1. La2RhAl4Ge2 [I4/mmm]: DFT (r2SCAN) unit cell volume (18 atoms) 376.1 Å³
2. tetragonal Pt5ZrSi [P4/mmm]: DFT (r2SCAN) unit cell volume 111.4 Å³, number of formula units Z 1
3. trigonal Sc2Ge2Se5 [P-3m1]: rev-vdW-DF2 unit cell volume (Z = 1) 211.1 Å³
4. monoclinic ScInCu2O4 [C2/m]: DFT (r2SCAN) unit cell volume 213.2 Å³, number of formula units Z 2
5. tetragonal CrMnCoO4 [P4122]: r2SCAN+U unit cell volume 296.2 Å³, number of formula units Z 4, volume per atom 10.58 Å³
6. L11 PdPt: PET-OMAD-S (machine-learned potential) unit cell volume (hexagonal axes) 88.28 Å³, number of formula units Z 3
7. tetragonal PdBa3O4 [I4/mmm]: WC unit cell volume (Z = 2) 285.4 Å³
8. monoclinic Ni2Zr3Si4 [C2/m]: DFT-PBEsol unit cell volume 271.5 Å³, number of formula units Z 2
9. orthorhombic Cs2SiP2 [Ibam]: hybrid DFT (HSE06) unit cell volume (20 atoms) 672.6 Å³, volume per atom 33.63 Å³
10. rhombohedral Fe6Ta4TiSb5 [R3m]: DFT (r2SCAN) unit cell volume (hexagonal axes) 787.2 Å³, number of formula units Z 3
11. rhombohedral Al6Ca3LiO12 [R3m]: DFT (r2SCAN) unit cell volume (hexagonal axes) 1084 Å³, number of formula units Z 3
12. orthorhombic Co2NiSi6 [Immm]: SevenNet-l3i5 (machine-learned potential) unit cell volume (18 atoms) 231.9 Å³
13. KLi2SbS4 [I-42m]: MACE-MPA-0 (machine-learned potential) unit cell volume (Z = 2) 399.9 Å³
14. PbSn2SSe2 [Fmmm]: DFT-PBEsol unit cell volume 627.7 Å³, number of formula units Z 4
15. cubic Ag2Na [Fd-3m]: DFT (r2SCAN) unit cell volume 497.0 Å³, number of atoms in the cell 24
16. rhombohedral Cu3GeNb3O11 [R-3c]: r2SCAN+U unit cell volume (hexagonal axes) 1204 Å³, number of formula units Z 6
17. rhombohedral Ni3Co3W2 [R32]: DFT-PBEsol unit cell volume (hexagonal axes) 277.0 Å³, number of atoms in the cell 24, volume per atom 11.54 Å³
18. dhcp Mg: DFT (LDA) unit cell volume (4 atoms) 86.71 Å³
19. SrCu2GeSe4 [P3221]: DFT-PBEsol unit cell volume 564.3 Å³, number of atoms in the cell 24
20. monoclinic Be4CaO5 [C2]: r2SCANh unit cell volume 547.2 Å³, number of formula units Z 6
21. Rb7V2Cl11 [C2/m]: r2SCAN+U unit cell volume 1168 Å³, number of formula units Z 2
22. HfNi4Hg [F-43m]: r2SCAN+rVV10 unit cell volume (Z = 4) 312.8 Å³
23. tetragonal InMg2AgS4 [I-42m]: hybrid DFT (HSE06) unit cell volume 378.9 Å³, number of atoms in the cell 16
24. Ga2NAs [P3m1]: MACE-MPA-0 (machine-learned potential) unit cell volume 69.25 Å³, number of formula units Z 1